DFT results

Cs4 Pb1 S12 U3 in Im3̄m was studied in r²SCAN+rVV10, where its cell volume V equals 1156 Å³, its number of formula units Z equals 2 and its volume per atom equals 28.89 Å³.
Within r2SCAN, Mn1 Ni2 Sc1 in Fm3̄m is found to have a unit cell volume (Z = 4) of 224.2 Å³ and a volume per atom of 14.01 Å³.
Mo2 Ni1 Pd1 Ti8 in I4/mmm was studied in r²SCAN+rVV10, where its unit cell volume equals 373.0 Å³ and its number of formula units Z equals 2.
Within r2SCAN, Fe3Ru5 in P2/m is found to have a unit cell volume of 104.0 Å³ and a number of atoms in the cell of 8.
Within r2SCAN, Al1 H1 Rb1 Sb1 in R3m is found to have a conventional cell volume (hexagonal axes) of 332.1 Å³ and a number of formula units Z of 3.
Au1 Pd3 Sn4 in C2/m was studied in MACE-MPA-0 (machine-learned potential), where its cell volume V equals 344.1 Å³, its number of formula units Z equals 2 and its volume per atom equals 21.51 Å³.
Pb1 Pt1 Se1 Te1 in P4/mmm was studied in r2SCAN, where its cell volume equals 99.06 Å³ and its number of formula units Z equals 1.
Within PBE0, romarchite (SnO) is found to have a volume of the unit cell (Z = 2) of 72.56 Å³.
YAl3N4 in I-42m was studied in r²SCAN+rVV10, where its volume of the unit cell (16 atoms) equals 192.0 Å³.
Within PBE, D022 TaAl₃ in I4/mmm is found to have a cell volume (8 atoms) of 127.5 Å³ and a volume per atom of 15.94 Å³.
Mg4TaPd15 in P4/mmm was studied in r2SCAN, where its conventional cell volume equals 304.0 Å³, its number of formula units Z equals 1 and its volume per atom equals 15.20 Å³.
Within PBEsol, Al2 O3 in P3̄m1 is found to have a conventional cell volume of 49.23 Å³ and a number of formula units Z of 1.
Cu2InMoO4 in R-3m was studied in r²SCAN+U, where its cell volume V (hexagonal axes) equals 321.1 Å³ and its number of formula units Z equals 3.
La2 Mo2 O9 in P1 was studied in r2SCAN, where its unit cell volume equals 371.3 Å³ and its number of atoms in the cell equals 26.
Within r²SCAN+rVV10, Cu4TiSe4 in I-42m is found to have a unit-cell volume (Z = 2) of 349.2 Å³.
Ba2Cu3O5 in Immm was studied in r2SCAN, where its unit cell volume (Z = 2) equals 276.0 Å³.
Co1 Fe5 in P3̄m1 was studied in PBE, where its unit cell volume equals 65.76 Å³ and its number of atoms in the cell equals 6.
Au2 Ba1 Ca1 P2 in C2/m was studied in PBEsol, where its unit-cell volume equals 268.4 Å³, its number of formula units Z equals 2 and its volume per atom equals 22.37 Å³.
Within MACE-MPA-0 (machine-learned potential), Ba1 O6 Pb1 Zr2 in Pmm2 is found to have a conventional cell volume (Z = 1) of 153.5 Å³ and a volume per atom of 15.35 Å³.
La1 Ru2 Si2 in I4/mmm was studied in PW91, where its cell volume V (10 atoms) equals 180.2 Å³.
Cu1 Nb2 O6 in P1̄ was studied in MACE-MPA-0 (machine-learned potential) (remark: not the ground state), where its unit cell volume equals 117.4 Å³, its number of atoms in the cell equals 9 and its volume per atom equals 13.04 Å³.
Within r²SCAN+D3(BJ), PtAg4 in I4/m is found to have a cell volume V of 164.1 Å³ and a number of atoms in the cell of 10.
zinc-blende CdSe was studied in PBE, where its volume of the conventional unit cell equals 238.6 Å³, its number of formula units Z equals 4 and its volume per atom equals 29.82 Å³.
TlIn4I5 in Immm was studied in GAM, where its volume of the conventional unit cell (20 atoms) equals 973.3 Å³.